Calculated properties

Y2S2Te (Immm) was studied in HSE, where its conventional cell volume equals 300.9 Å³ and its number of atoms in the cell equals 10.
Within r²SCAN, CuIr3SiS7 (P63, #173) is found to have a unit cell volume of 399.1 Å³ and a number of formula units Z of 2.
Within GGA-PBEsol, WZrSi2 (Pmc21) (remark: doubtful: it relaxed to a cell whose proportions differ from the given one's by over 8%) is found to have a cell volume of 124.2 Å³ and a number of atoms in the cell of 8.
Y3C2 (R-3m) was studied in r²SCAN, where its unit cell volume (hexagonal axes) equals 322.2 Å³ and its number of formula units Z equals 3.
ScAlIr2 (P4/mmm, #123) was studied in GGA-PBEsol, where its cell volume V equals 58.95 Å³ and its number of atoms in the cell equals 4.
Nb3GeO6 (P6322, #182) was studied in GGA-PBEsol, where its unit-cell volume equals 259.5 Å³ and its number of formula units Z equals 2.
WAlAs (I4mm, #107) was studied in PET-OMat-S (machine-learned potential), where its unit cell volume (6 atoms) equals 91.93 Å³.
NaRhGa (P4/nmm, #129) was studied in GGA-PBEsol, where its unit-cell volume (6 atoms) equals 122.1 Å³ and its volume per atom equals 20.34 Å³.
Within r²SCAN, Cs2ZrF6 (caesium hexafluorozirconate) (P63mc, #186) is found to have a unit cell volume of 370.3 Å³ and a number of formula units Z of 2.
Within N12-SX, kesterite-type Ag2ZnGeSe4 is found to have a cell volume of 399.9 Å³ and a number of formula units Z of 2.
TiNi (R-3m) was studied in MEAM (force field) (remark: doubtful: it relaxed to a cell whose proportions differ from the given one's by over 8%), where its unit-cell volume (hexagonal axes, Z = 3) equals 84.86 Å³.
Within r²SCAN, ZrTiNi2InSb (Fdd2, #43) is found to have a unit cell volume (Z = 8) of 870.1 Å³.
hexagonal lanthanum oxysulphide was studied in r²SCAN+rVV10, where its unit cell volume equals 98.30 Å³ and its number of formula units Z equals 1.
Zr2ZnN (P63/mmc) was studied in GGA-PBEsol, where its conventional cell volume equals 127.3 Å³ and its number of atoms in the cell equals 8.
NdZn2 (Imma) was studied in GGA-PBEsol, where its unit cell volume equals 243.5 Å³, its number of atoms in the cell equals 12 and its volume per atom equals 20.29 Å³.
Within r²SCAN, Ga5P4Sb (Imm2, #44) is found to have a volume of the conventional unit cell of 435.0 Å³ and a number of formula units Z of 2.